[HSE12s] hexagonal nickel polonide (NiPo) (P6₃/mmc, #194), (101̄0) surface plane, 7.2 Å thin film (remark: doubtful): density of states within about 0.2 eV of the Fermi level = 0.337 states/eV per atom
[MS-PBEl] RbKAuBr4 (Pmmm): density of states within about 0.2 eV of the Fermi level = 0.418 states/eV per atom
[WC] hexagonal niobium monotelluride (NbTe) (P6₃/mmc, #194): density of states within about 0.2 eV of the Fermi level = 0.746 states/eV per atom, mean Fermi velocity = 4.332 10⁵ m/s
[TASK] tetragonal ZnPt₄Co (P4/mmm, #123), (110) surface plane, 7.7 Å thin film: density of states within about 0.2 eV of the Fermi level = 0.697 states/eV per atom, spin polarisation near the Fermi level = -33.02 %, largest spin moment on one atom = 2.381 μB
[TM] tetragonal Al₂Cu₄Y (I4/mmm, #139): density of states within about 0.2 eV of the Fermi level = 0.385 states/eV per atom
[HISS] orthorhombic IrRuLaAsP (C222, #21): density of states within about 0.2 eV of the Fermi level = 0.274 states/eV per atom
[hybrid DFT (HSE06)] tetragonal GaV₄Ge (P4/mmm, #123): density of states within about 0.2 eV of the Fermi level = 0.426 states/eV per atom
[r2SCAN+SOC] orthorhombic NiCuBa₂Ge₆ (Amm2, #38), pressurized to 2 GPa: density of states within about 0.2 eV of the Fermi level = 0.319 states/eV per atom
[N12] orthorhombic CoFe₂B₂ (Immm, #71): density of states within about 0.2 eV of the Fermi level = 0.802 states/eV per atom, spin polarisation near the Fermi level = -27.65 %, largest spin moment on one atom = 1.583 μB
[vdW-DF-cx] trigonal VHf₂S₂Se₄ (P3m1, #156): density of states within about 0.2 eV of the Fermi level = 0.330 states/eV per atom, spin polarisation near the Fermi level = 81.71 %, largest spin moment on one atom = 1.376 μB
[r2SCAN+SOC] CuNb₂C MAX phase, (112̄0) surface plane, 6.2 Å thin film: density of states within about 0.2 eV of the Fermi level = 0.736 states/eV per atom
[DFT (LDA)] tetragonal InCuNi₂ (I4/mmm, #139): density of states within about 0.2 eV of the Fermi level = 0.362 states/eV per atom, mean Fermi velocity = 6.686 10⁵ m/s
[r2SCAN+SOC] orthorhombic InTa₃C (Cmcm, #63): density of states within about 0.2 eV of the Fermi level = 0.326 states/eV per atom
[DFT (r2SCAN)] trigonal Sn₃C₃Si₂ (P3m1, #156): density of states within about 0.2 eV of the Fermi level = 0.174 states/eV per atom
[DFT (LDA)] hexagonal NiZrGe (P6₃mc, #186): density of states within about 0.2 eV of the Fermi level = 0.267 states/eV per atom
[DFT (PBEsol)] rhombohedral IrNaF₆ (R3̄, #148), uniaxial [11̄00] strain of +3%: density of states within about 0.2 eV of the Fermi level = 0.962 states/eV per atom, spin polarisation near the Fermi level = -100 %, largest spin moment on one atom = 0.994 μB, energy relative to the unstrained cell = 0.360 meV/atom, uniaxial stress, positive in tension = 0.187 GPa
[DFT (PBEsol)] orthorhombic V₃BC₃ (Imm2, #44): density of states within about 0.2 eV of the Fermi level = 0.640 states/eV per atom
[hybrid DFT (HSE06)] tetragonal Ga₅IrSc (P4/mmm, #123): density of states within about 0.2 eV of the Fermi level = 0.253 states/eV per atom, shear modulus (Hill average) = 50.97 GPa, Young's modulus (Hill average) = 132.0 GPa, elastic constant C11 = 205.0 GPa, elastic constant C12 = 30.58 GPa, elastic constant C13 = 78.00 GPa
[DFT (r2SCAN)] trigonal Zr₃Hf₂N₄ (P3̄m1, #164), ε_biax = -1.5% in the (0001) plane (remark: doubtful: the average over energy may be far from the value at the Fermi level itself, and can even change the other way): density of states within about 0.2 eV of the Fermi level = 0.366 states/eV per atom
[DFT (r2SCAN)] ScSb (P63/mmc), at 0.5 GPa: density of states within about 0.2 eV of the Fermi level = 0.189 states/eV per atom, mean Fermi velocity = 4.950 10⁵ m/s, Drude plasma energy (mean over directions) = 2.270 eV, Drude plasma energy (in the basal plane) = 2.400 eV, Drude plasma energy (along c) = 1.985 eV, resistivity times mean free path, ρλ (mean over directions) = 55.64 10⁻¹⁶ Ω m²
[DFT (PBEsol)] Y4NS3 (Cmmm): density of states within about 0.2 eV of the Fermi level = 0.321 states/eV per atom, shear modulus (Hill average) = 70.03 GPa, Young's modulus (Hill average) = 173.4 GPa, Poisson's ratio (Hill average) = 0.238, longitudinal speed of sound in a polycrystal = 6.312 km/s, transverse speed of sound in a polycrystal = 3.699 km/s
[DFT (PBEsol)] monoclinic ordered In₀.₅Ga₀.₅Bi (C2/m, #12), +2.4% biaxial strain parallel to (001), zero out-of-plane strain: density of states within about 0.2 eV of the Fermi level = 0.481 states/eV per atom, energy relative to the unstrained cell = 9.504 meV/atom, mean in-plane stress, positive in tension = 2.262 GPa
[DFT (LDA)] VTi₃, (110) film, approximately 11 Å thick, with Ta on the outermost Ti sites: density of states within about 0.2 eV of the Fermi level = 1.678 states/eV per atom
[optB86b-vdW] tetragonal tantalum(IV) sulfide (TaS₂) (P4₂/mnm, #136): density of states within about 0.2 eV of the Fermi level = 0.469 states/eV per atom
[hybrid DFT (HSE06)] CsWBr6 (R-3m), +4.5% biaxial strain in the (0001) plane, other dimensions held (remark: doubtful: the average over energy may be far from the value at the Fermi level itself, and can even change the other way): density of states within about 0.2 eV of the Fermi level = 0.664 states/eV per atom
[TM] Ni3AuSn2Sb (Cm), +3% biaxial strain in the (001) plane: density of states within about 0.2 eV of the Fermi level = 0.478 states/eV per atom
[TPSS] trigonal Ti₃S₂Se₄ (P3m1, #156): density of states within about 0.2 eV of the Fermi level = 0.260 states/eV per atom
[MS0] hexagonal AlCu₇ (P6̄m2, #187), using the Zn₇Al cell parameters: density of states within about 0.2 eV of the Fermi level = 0.303 states/eV per atom
[hybrid DFT (HSE06)] Fe2Co3Pt5 (P4/mmm): density of states within about 0.2 eV of the Fermi level = 0.409 states/eV per atom, spin polarisation near the Fermi level = -47.89 %, largest spin moment on one atom = 3.448 μB
[r2SCAN+SOC] hexagonal Al₃Co (P6₃/mmc, #194): density of states within about 0.2 eV of the Fermi level = 0.176 states/eV per atom
[DFT (r2SCAN)] tetragonal Ga₃Co₂Mn (P4/mmm, #123): density of states within about 0.2 eV of the Fermi level = 0.401 states/eV per atom, spin polarisation near the Fermi level = -24.22 %, largest spin moment on one atom = 3.299 μB
[DFT (LDA)] trigonal Al₂Pt₃PdZr₂ (P3m1, #156), using the Zr₂PdNi₃Al₂ cell parameters: density of states within about 0.2 eV of the Fermi level = 0.544 states/eV per atom